Simulation summary

triclinic CeHfV2O6 [P1] was studied in r2SCAN+U, where its energy above the ground-state hull equals 73 meV atom⁻¹ and its calculated density equals 7.00 g/cm3.

A15 Mo3Si [Pm-3n] was studied in DFT (r2SCAN), where its density of electronic states g(E) within roughly 0.2 eV on either side of the Fermi level equals 0.470 states/eV per atom.

amorphous Ge15As16Te69 (at.%) was studied in r2SCAN with HSE06's shift (remark: a learned potential made the glass), where its n(1550 nm) equals 4.305.

Within DFT (r2SCAN), tetragonal Ti4RhPd3 [P4/mmm] is found to have a density of states at the Fermi level of 0.85 per eV per atom.

NdRh6Sb4 [P-6m2] was studied in r2SCAN+rVV10, where its E_f equals -0.66 eV per atom.

the tetragonal HfCo2B2 (112) surface [I4/mmm] (NSP calculation) was studied in DFT (r2SCAN), where its E_surf equals 2.90 J/m².

Within r2SCAN+U, rhombohedral LiTb2FeO6 [R-3] is found to have a total moment (4f moments not included) of 0.00 μB per formula unit.

Within MACE-MPA-0 (machine-learned potential), an O dopant on a N site in orthorhombic Zr3InN [Cmcm] (1 of 6 replaced) is found to have a substitutional energy of -1.57 eV.

Au(100) (Fm-3m)/Rb2Te(110) (Fm-3m), coincidence cell 3 was studied in r2SCAN+rVV10 (remark: this method failed a lab check: work of separation), where its work of separation W_sep equals 0.821 J/m².

A missing Mg atom in cubic MgCd7Te8 [F-43m] was studied in hybrid DFT (HSE06) (remark: further charges may be stable), where its (2-/0) charge transition level above the VBM equals 0.57 eV and its (2-/0) charge transition level below the CBM equals 1.19 eV.

A missing C atom in 24R-SiC [R3m] (position 3a, x/a = 0, y/b = 0, z/c = 0.24) was studied in hybrid DFT (HSE06), where its (1+/2+) charge transition level above the VBM equals 1.49 eV, its (1+/2+) charge transition level below the CBM equals 1.12 eV, its (0/1+) charge transition level above the VBM equals 1.67 eV and its (0/1+) charge transition level below the CBM equals 0.94 eV.

Within r2SCAN+rVV10, monoclinic Al2SeS2 [C2/m] (evaluated at temperature T = 600 K) is found to have a median free path ℓ of the phonons that carry heat of 4.8 nm, a median vg (heat carriers) of 2.6 km s⁻¹ and a τ_median of heat-conducting phonons of 1.7 ps.

Within r2SCAN+U, Rb2KMnO4 [Imm2] is found to have a 2p-projected electron count per O site in the occupied bands of 5.0 and an occupied O 2p band centre relative to the VBM of -2.80 eV.

Within r2SCAN+rVV10, P63/mmc Re(10-11) on P63mc ZnO(11-20) is found to have a shortest interfacial contact distance of 1.98 Å and an interfacial dipole energy of 0.477 eV.

trigonal Pb5SnS3Te3 [P3m1] (+2.4% axial strain in the [0001] direction) was studied in DFT (r2SCAN), where its mh* (harmonic average over directions) equals 0.320 m₀, its elastic strain energy equals 1.788 meV atom⁻¹ and its tension-positive uniaxial stress equals 0.808 GPa.

Within r2SCAN+U shifted to the HSE06 gap, GdMnO3 [Pnma] is found to have a theoretical absorption onset energy minus bandgap of 0.80 eV, a direct absorption onset at α = 10 μm⁻¹ of 2.91 eV, a direct optical absorption coefficient α at λ = 589 nm of 0.018 per μm and an ideal solar conversion efficiency of a 0.5 micron thick PV cell without phonon-assisted absorption of 7.1 %.

Within r2SCAN+rVV10 with HSE06 band edges, interstitial S in Cs3AsS4 [Pnma] is found to have a (1+/2+) charge transition level above the VBM of 0.38 eV, a (1+/2+) charge transition level below the CBM of 3.10 eV, a (0/1+) charge transition level above the VBM of 0.62 eV, a (0/1+) charge transition level below the CBM of 2.85 eV, a (1-/0) charge transition level above the VBM of 3.08 eV and a (1-/0) charge transition level below the CBM of 0.40 eV.

monoclinic CaP7 [P21/c] was studied in DFT (r2SCAN), where its K/G equals 1.61, its vl equals 5.66 km s⁻¹, its transverse speed of sound equals 3.30 km s⁻¹, its Debye sound velocity vD equals 3.66 km s⁻¹, its Debye temp. equals 398 K and its lower limit of lattice thermal conductivity equals 0.91 W m⁻¹ K⁻¹.

A Si dopant on an Al site in CuAu-ordered GaAlAs2 was studied in hybrid DFT (HSE06), where its (0/1+) charge transition level above the VBM equals 1.83 eV and its (0/1+) charge transition level below the CBM equals 0.02 eV.

tetragonal Sr2Mn3As2O2 [I-4m2] (same cell size and shape as Ba2Mn3As2O2) was studied in DFT (r2SCAN), where its frequency of the lowest Γ-point optical mode (negative values denote imaginary frequencies) equals 56.37 cm-1.

Within Boltzmann equation in r2SCAN, orthorhombic Y3GaSe2 [Immm] (remark: without scattering by electrons; metallic, and in good metals electrons carry most of the heat; the lattice part leaves out scattering by electrons, so may be too high) is found to have a lattice thermal conductivity anisotropy ratio κ_max/κ_min at 300 K (BTE, r2SCAN) of 1.57, a κ_lat along the lowest-conductivity axis (T = 300 K, BTE, r²SCAN) of 16.00 W m⁻¹ K⁻¹, a mean κ_lat at T = 300 K obtained by solving the phonon Boltzmann equation with r2SCAN force constants of 19.68 W m⁻¹ K⁻¹ and an average lattice thermal conductivity at 300 K for a grain size of 20 nm (r2SCAN) of 6.42 W m⁻¹ K⁻¹.

tetragonal MgZnTe2 [P-4m2] was studied in DFT (PBEsol), where its frequency of the lowest Γ-point optical mode (negative values denote imaginary frequencies) equals 39.35 cm-1, its average high-frequency dielectric constant equals 7.131, its polarization-averaged long-wavelength refractive index equals 2.670 and its optical anisotropy Δn (ne − no) equals -0.054.

Within r2SCAN+rVV10, triclinic LiAg2IBr6 [P1] is found to have an energy above the ground-state hull of 66 meV atom⁻¹, a cohesive energy of 2.31 eV per atom, a calculated density of 4.79 g/cm3 and a SOC-corrected formation energy of -0.482 eV per atom.

monoclinic Ag3ZrCl7 [Cm] was studied in r2SCAN+rVV10, where its electron effective mass equals 2.20 m₀.